Simulation summary

## Ti2AuSi2 in #127
r2SCAN results
distance to the convex hull: 28 meV per atom
cohesive energy: 5.03 eV per atom
density of states at the Fermi level: 0.50 per eV per atom
band value of the electronic specific heat coefficient: 5.95 mJ/(mol K²)
theoretical density: 7.67 g/cm^3
formation energy E_f calculated with spin–orbit coupling (SOC): -0.627 eV per atom

## Cr6N in #162
PBEsol+DMFT results
electronic heat capacity coefficient: 24.759 mJ/(mol K²)

## TiCr3C2N2 in #12, at the lattice parameters of HfCr3C2N2
PBEsol+DMFT results
electronic heat capacity coefficient: 13.312 mJ/(mol K²)

## Ti2VO4 in #65
r2SCAN+U, quasi-harmonic to first order, at constant pressure, with the electrons' part, if any results
r2SCAN+U isobaric heat capacity at 300 K: 135.8 J/(mol K)

## Ba2Ag4GaSn3 in #115
r2SCAN results
distance to the convex hull: 46 meV per atom
cohesive energy: 3.19 eV per atom
density of states at the Fermi level: 0.47 per eV per atom
band value of the electronic specific heat coefficient: 11.1 mJ/(mol K²)
theoretical density: 7.21 g/cm^3
formation energy E_f calculated with spin–orbit coupling (SOC): -0.378 eV per atom

## RhPd3B2 in #12
r2SCAN results
distance to the convex hull: 38 meV per atom
cohesive energy: 5.30 eV per atom
density of states at the Fermi level: 0.28 per eV per atom
band value of the electronic specific heat coefficient: 3.96 mJ/(mol K²)
theoretical density: 9.84 g/cm^3

## RuBiO4 in #63
PBEsol+DMFT results
electronic heat capacity coefficient: 24.018 mJ/(mol K²)

## Ba6Ag16N in Im-3m
r2SCAN results
distance to the convex hull: 16 meV per atom
cohesive energy: 2.98 eV per atom
density of states at the Fermi level: 0.29 per eV per atom
band value of the electronic specific heat coefficient: 15.9 mJ/(mol K²)
theoretical density: 7.76 g/cm^3

## VTaCSe2 in #156, under biaxial strain of -0.75% in the (11-20) plane
PBEsol+DMFT results
electronic heat capacity coefficient: 2.695 mJ/(mol K²)

## La12ZnSn3 in #123
r2SCAN results
distance to the convex hull: 29 meV per atom
cohesive energy: 4.08 eV per atom
density of states at the Fermi level: 1.29 per eV per atom
band value of the electronic specific heat coefficient: 48.8 mJ/(mol K²)
theoretical density: 6.82 g/cm^3
formation energy E_f calculated with spin–orbit coupling (SOC): -0.432 eV per atom

## Cs3GdSb2O6 in P-3m1
r2SCAN results
entropy of lattice vibrations at 50 K: 58 J/(mol K)
entropy of lattice vibrations at 100 K: 150 J/(mol K)
entropy of lattice vibrations at 200 K: 290 J/(mol K)
entropy of lattice vibrations at 298 K: 389 J/(mol K)
entropy of lattice vibrations at 600 K: 582 J/(mol K)
entropy of lattice vibrations at 1000 K: 731 J/(mol K)

## TiTe4 in #124
PBEsol+DMFT results
electronic heat capacity coefficient: 3.140 mJ/(mol K²)

## NiO2F in #20
PBEsol+DMFT results
electronic heat capacity coefficient: 29.936 mJ/(mol K²)

## LaMn3Ge2 in P63/mmc
r2SCAN results
distance to the convex hull: 53 meV per atom
cohesive energy: 4.05 eV per atom
density of states at the Fermi level: 0.63 per eV per atom
band value of the electronic specific heat coefficient: 8.94 mJ/(mol K²)
theoretical density: 6.46 g/cm^3

## RbFe2As2 in #139
PBEsol+DMFT results
electronic heat capacity coefficient: 40.740 mJ/(mol K²)

## Sr2Pd6SnP in #166
r2SCAN results
distance to the convex hull: 50 meV per atom
cohesive energy: 4.20 eV per atom
density of states at the Fermi level: 0.46 per eV per atom
band value of the electronic specific heat coefficient: 10.7 mJ/(mol K²)
theoretical density: 7.45 g/cm^3
formation energy E_f calculated with spin–orbit coupling (SOC): -0.713 eV per atom

## Ta4RuRh5 in #2
r2SCAN results
distance to the convex hull: 46 meV per atom
cohesive energy: 7.06 eV per atom
density of states at the Fermi level: 0.72 per eV per atom
band value of the electronic specific heat coefficient: 17.0 mJ/(mol K²)
theoretical density: 14.5 g/cm^3
formation energy E_f calculated with spin–orbit coupling (SOC): -0.530 eV per atom

## amorphous Ni50B35Ta15
r2SCAN results
remark: a learned potential made the glass
vibrational contribution to the entropy at 300 K: 2.83 k_B per atom
zero-point vibrational energy: 57.0 meV per atom

## YbPtSi in #62
r2SCAN results
distance to the convex hull: 0.0 meV per atom
cohesive energy: 5.28 eV per atom
density of states at the Fermi level: 0.94 per eV per atom
band value of the electronic specific heat coefficient: 6.66 mJ/(mol K²)
theoretical density: 12.04 g/cm^3
formation energy E_f calculated with spin–orbit coupling (SOC): -1.176 eV per atom

## Sr2Pd6Ge in #225
r2SCAN results
distance to the convex hull: 0.0 meV per atom
cohesive energy: 4.20 eV per atom
density of states at the Fermi level: 0.35 per eV per atom
band value of the electronic specific heat coefficient: 7.47 mJ/(mol K²)
theoretical density: 8.57 g/cm^3

## InB5O8(OH)2 in C2
r2SCAN results
entropy of lattice vibrations at 50 K: 5 J/(mol K)
entropy of lattice vibrations at 100 K: 27 J/(mol K)
entropy of lattice vibrations at 200 K: 88 J/(mol K)
entropy of lattice vibrations at 298 K: 157 J/(mol K)
entropy of lattice vibrations at 600 K: 351 J/(mol K)
entropy of lattice vibrations at 1000 K: 542 J/(mol K)

## tetragonal spinel CuCr2O4
HSE06, harmonic, at constant volume results
C_V (298 K, harmonic, HSE06): 126.7 J/(mol K)
measured: heat capacity 148.08 J/(mol K) (298 K)

## SrLa2GeN in #123
r2SCAN+rVV10 results
distance to the convex hull: 83 meV per atom
cohesive energy: 4.85 eV per atom
density of states at the Fermi level: 0.43 per eV per atom
band value of the electronic specific heat coefficient: 5.05 mJ/(mol K²)
theoretical density: 5.90 g/cm^3

## V3Se in Pm-3n
PBEsol+DMFT results
electronic heat capacity coefficient: 7.764 mJ/(mol K²)

## Rb2TaPo3O12 in #166
r2SCAN results
distance to the convex hull: 65 meV per atom
cohesive energy: 4.21 eV per atom
density of states at the Fermi level: 0.18 per eV per atom
band value of the electronic specific heat coefficient: 7.4 mJ/(mol K²)
theoretical density: 6.32 g/cm^3
formation energy E_f calculated with spin–orbit coupling (SOC): -1.306 eV per atom

## Cs2BiWO4(PO4) in #73
r2SCAN results
entropy of lattice vibrations at 50 K: 61 J/(mol K)
entropy of lattice vibrations at 100 K: 146 J/(mol K)
entropy of lattice vibrations at 200 K: 270 J/(mol K)
entropy of lattice vibrations at 298 K: 361 J/(mol K)
entropy of lattice vibrations at 600 K: 552 J/(mol K)
entropy of lattice vibrations at 1000 K: 707 J/(mol K)

## VSiTe in #129
PBEsol+DMFT results
electronic heat capacity coefficient: 6.930 mJ/(mol K²)

## Ba5Ga2Bi5 in #12
r2SCAN+rVV10 results
distance to the convex hull: 71 meV per atom
cohesive energy: 3.39 eV per atom
density of states at the Fermi level: 0.43 per eV per atom
band value of the electronic specific heat coefficient: 12.2 mJ/(mol K²)
theoretical density: 6.99 g/cm^3
formation energy E_f calculated with spin–orbit coupling (SOC): -0.891 eV per atom

## TiFeAl2 in P4/mmm
r2SCAN results
distance to the convex hull: 68 meV per atom
cohesive energy: 4.45 eV per atom
density of states at the Fermi level: 0.67 per eV per atom
band value of the electronic specific heat coefficient: 6.32 mJ/(mol K²)
theoretical density: 4.54 g/cm^3

## WFeCoSi in #216
PBEsol+DMFT results
electronic heat capacity coefficient: 45.80 mJ/(mol K²)

## hexagonal MoP
r2SCAN results
entropy (298.15 K): 41.24 J/(mol K)

## MnAlGe in #62
r2SCAN results
entropy of lattice vibrations at 50 K: 5.7 J/(mol K)
entropy of lattice vibrations at 100 K: 25.2 J/(mol K)
entropy of lattice vibrations at 200 K: 62.4 J/(mol K)
entropy of lattice vibrations at 298 K: 88.8 J/(mol K)
entropy of lattice vibrations at 600 K: 138.9 J/(mol K)
entropy of lattice vibrations at 1000 K: 176.7 J/(mol K)